DFT results

With r2SCAN+rVV10, we obtain for orthorhombic Ba2 Bi1 Rb1 Te1 [No. 62] a cell volume of 902.2 Å³ and a number of formula units Z of 4.